Simulation summary

Q: What does r²SCAN+rVV10 give for MoCl3 (space group Pm-3m, No. 221)?
A: The net moment per formula unit is 0.00 μB.

Task: estimate the DFT (LDA) result for YV2CoH6 (space group Amm2) (remark: another spin order may be lower).
Answer: net moment per formula unit 0.76 μB